Calculated properties

Task: estimate the r²SCAN+rVV10 result for the Mössbauer hyperfine parameters of 121Sb in K₂GaSb₂ (space group #62).
Answer: average isomer shift relative to InSb -0.06 mm/s

Q: What does r²SCAN+rVV10 give for the Mössbauer hyperfine parameters of 121Sb in Sb₃Te₂S₈ (space group #12)?
A: The average isomer shift relative to InSb is -7.22 mm/s.

Task: estimate the r²SCAN+rVV10 result for the Mössbauer hyperfine parameters of 121Sb in Sb₂As (space group #12).
Answer: average isomer shift relative to InSb -2.62 mm/s

Task: estimate the r²SCAN result for the Mössbauer hyperfine parameters of 121Sb in Sc₆BiSb₃As₂ (space group #12).
Answer: average isomer shift relative to InSb 1.22 mm/s